At the Tersoff (force field) level, GeSi<sub>2</sub> (#164) shows a unit cell volume (6 atoms) of 125.1 Å³.
At the r2SCAN meta-GGA level, Mg<sub>5</sub>Ge<sub>3</sub> (#140) shows a unit cell volume of 637.4 Å³ and a number of atoms in the cell of 32.
At the r2SCAN meta-GGA level, CsLi<sub>3</sub>Cl<sub>4</sub> (#119) shows a unit cell volume of 385.1 Å³, a number of atoms in the cell of 16 and a volume per atom of 24.07 Å³.
At the r2SCAN meta-GGA level, lead hafnium oxide (#99) shows a unit cell volume (5 atoms) of 70.69 Å³.
At the r2SCAN+rVV10 level, ZrGe<sub>2</sub>S<sub>2</sub>Se<sub>4</sub> (#5) (remark: doubtful: it relaxed to a cell whose proportions differ from the given one's by over 8%) shows a unit cell volume of 426.3 Å³, a number of atoms in the cell of 18 and a volume per atom of 23.68 Å³.
According to DFT (PBE), zinc-blende SiGe has a unit cell volume of 175.2 Å³ and a number of formula units Z of 4.
According to r2SCAN+rVV10, fcc Ir (Fm-3m) has a unit cell volume (4 atoms) of 56.90 Å³.
According to r2SCAN meta-GGA, scandium sesquioxide (#167) has a unit cell volume (hexagonal axes, 30 atoms) of 350.4 Å³.
At the PET-OMAD-S (machine-learned potential) level, NbIr<sub>3</sub> (#166) shows a unit cell volume (hexagonal axes, Z = 3) of 175.7 Å³.
At the DFT (PBEsol) level, K2TaNbO6 (Fm-3m) shows a unit cell volume (40 atoms) of 507.5 Å³ and a volume per atom of 12.69 Å³.
At the r2SCAN meta-GGA level, CeRhGe<sub>3</sub> (#107) shows a unit cell volume of 195.0 Å³ and a number of formula units Z of 2.
At the PET-OMat-S (machine-learned potential) level, MgZn<sub>2</sub>S<sub>3</sub> (#119) shows a unit cell volume (12 atoms) of 253.7 Å³.
At the SCAN level, gallium(III) antimonide shows a unit cell volume of 229.0 Å³ and a number of formula units Z of 4.
At the r2SCAN+rVV10 level, RbMgAs (P4/nmm) shows a unit cell volume of 168.8 Å³, a number of atoms in the cell of 6 and a volume per atom of 28.13 Å³.
According to DFT (PBE), Co4Ni2PtCu5 (Pmm2) has a unit cell volume (Z = 1) of 142.2 Å³.
According to r2SCAN+rVV10, SnAsTe<sub>3</sub> (#160) has a unit cell volume (hexagonal axes, 15 atoms) of 447.8 Å³.